DFT results

HSE06+SOC predicts that holes in α-BaZr(PO4)2 [C2/m] has a thermopower S with 1e+18 carriers/cm³ at 900 K of 832 μV/K, a thermopower S with 1e+19 carriers/cm³ at 900 K of 633 μV/K, a thermopower S with 1e+20 carriers/cm³ at 900 K of 435 μV/K and a thermopower S with 1e+21 carriers/cm³ at 900 K of 239 μV/K.

HSE06+SOC gives holes in Nb3S5 [P1] a thermopower S with 1e+18 carriers/cm³ at 900 K of 32 μV/K, a thermopower S with 1e+19 carriers/cm³ at 900 K of 35 μV/K, a thermopower S with 1e+20 carriers/cm³ at 900 K of 62 μV/K and a thermopower S with 1e+21 carriers/cm³ at 900 K of 72 μV/K.

HSE06+SOC predicts that holes in AgCd₂GaO₄ [#121] has a thermopower S with 1e+18 carriers/cm³ at 900 K of 256 μV/K, a thermopower S with 1e+19 carriers/cm³ at 900 K of 632 μV/K, a thermopower S with 1e+20 carriers/cm³ at 900 K of 443 μV/K and a thermopower S with 1e+21 carriers/cm³ at 900 K of 243 μV/K.

HSE06+SOC gives electrons in Ba₃CdTa₂O₉ (barium cadmium tantalate) [#164] a thermopower S with 1e+18 carriers/cm³ at 900 K of -737 μV/K, a thermopower S with 1e+19 carriers/cm³ at 900 K of -540 μV/K, a thermopower S with 1e+20 carriers/cm³ at 900 K of -347 μV/K and a thermopower S with 1e+21 carriers/cm³ at 900 K of -181 μV/K.

HSE06+SOC predicts that electrons in BaBi2Ta2O9 [I4/mmm] has a thermopower S with 1e+18 carriers/cm³ at 900 K of -667 μV/K, a thermopower S with 1e+19 carriers/cm³ at 900 K of -469 μV/K, a thermopower S with 1e+20 carriers/cm³ at 900 K of -272 μV/K and a thermopower S with 1e+21 carriers/cm³ at 900 K of -87 μV/K.

r2SCAN+SOC gives holes in Rb₂Se₃ [#36] (remark: The undoped crystal's own electrons and holes change the coefficient by 10 μV/K or more up to 10¹⁹ per cm³ at 900 K, and the second set's often at heavier doping and lower temperature too. Those values, of which some even have their sign reversed, hang on the gap, and on giving electrons and holes the same relaxation time. r2SCAN usually makes a gap too narrow. HSE06 gives these bands a gap of 1.55 eV) a thermopower S with 1e+18 carriers/cm³ at 900 K of -338 μV/K, a thermopower S with 1e+19 carriers/cm³ at 900 K of 482 μV/K, a thermopower S with 1e+20 carriers/cm³ at 900 K of 365 μV/K and a thermopower S with 1e+21 carriers/cm³ at 900 K of 170 μV/K.

r2SCAN+SOC predicts that electrons in BiSc3(BO3)4 [R32] has a thermopower S with 1e+18 carriers/cm³ at 900 K of -774 μV/K, a thermopower S with 1e+19 carriers/cm³ at 900 K of -576 μV/K, a thermopower S with 1e+20 carriers/cm³ at 900 K of -377 μV/K and a thermopower S with 1e+21 carriers/cm³ at 900 K of -179 μV/K.

r2SCAN+SOC predicts that holes in maleevite (BaSi₂B₂O₈) (remark: The holes are so heavy that they may hop rather than move in bands, which the calculation assumes) has a thermopower S with 1e+18 carriers/cm³ at 900 K of 821 μV/K, a thermopower S with 1e+19 carriers/cm³ at 900 K of 622 μV/K, a thermopower S with 1e+20 carriers/cm³ at 900 K of 424 μV/K and a thermopower S with 1e+21 carriers/cm³ at 900 K of 223 μV/K.

r2SCAN+SOC predicts that holes in Mg₂Si₂AsP₃ [#5] has a thermopower S with 1e+18 carriers/cm³ at 900 K of 742 μV/K, a thermopower S with 1e+19 carriers/cm³ at 900 K of 544 μV/K, a thermopower S with 1e+20 carriers/cm³ at 900 K of 352 μV/K and a thermopower S with 1e+21 carriers/cm³ at 900 K of 175 μV/K.

r2SCAN+SOC gives electrons in AgGaTeS [Cc] a thermopower S with 1e+18 carriers/cm³ at 900 K of -390 μV/K, a thermopower S with 1e+19 carriers/cm³ at 900 K of -204 μV/K and a thermopower S with 1e+20 carriers/cm³ at 900 K of -80 μV/K.

HSE06+SOC predicts that electrons in CaH₂P₂O₇ (calcium dihydrogen pyrophosphate) [#15] has a thermopower S with 1e+18 carriers/cm³ at 900 K of -554 μV/K, a thermopower S with 1e+19 carriers/cm³ at 900 K of -357 μV/K and a thermopower S with 1e+20 carriers/cm³ at 900 K of -173 μV/K.

HSE06+SOC gives electrons in CsAgBr₂ [#63] a thermopower S with 1e+18 carriers/cm³ at 900 K of -491 μV/K, a thermopower S with 1e+19 carriers/cm³ at 900 K of -296 μV/K and a thermopower S with 1e+20 carriers/cm³ at 900 K of -123 μV/K.